At the optB88-vdW level, Sn4Ag3ZnBa2 (P-4m2, #115) shows an electronic DOS in a window of about ±0.2 eV centered on the Fermi energy of 0.440 states/eV per atom. At the WC level, WP2 (Cmc21) shows an electronic DOS in a window of about ±0.2 eV centered on the Fermi energy of 0.181 states/eV per atom. According to HISS, Al4Co3Ru (P4/mmm, #123) has an electronic DOS in a window of about ±0.2 eV centered on the Fermi energy of 0.145 states/eV per atom. At the r2SCAN level, Ga7Pt2Sc (I4/mmm, #139) ((110) biaxial strain, ε = -2.4%) shows an electronic DOS in a window of about ±0.2 eV centered on the Fermi energy of 0.271 states/eV per atom and a mean in-plane stress σ_∥ (positive = tensile) of -3.417 GPa. At the PBEsol level, Co2ScB2 (Fddd, #70) (remark: doubtful: it relaxed to a cell whose proportions differ from the given one's by over 8%) shows an electronic DOS in a window of about ±0.2 eV centered on the Fermi energy of 0.569 states/eV per atom. According to r2SCAN, Al4Ga3Ba (P4/mmm, #123) has an electronic DOS in a window of about ±0.2 eV centered on the Fermi energy of 0.206 states/eV per atom. According to r2SCAN+SOC, CuInGa3 (P21/m) has an electronic DOS in a window of about ±0.2 eV centered on the Fermi energy of 0.299 states/eV per atom. According to HISS, GaRuGe (F-43m, #216) has an electronic DOS in a window of about ±0.2 eV centered on the Fermi energy of 0.468 states/eV per atom and a mean Fermi velocity ⟨v_F⟩ of 8.492 10⁵ m/s.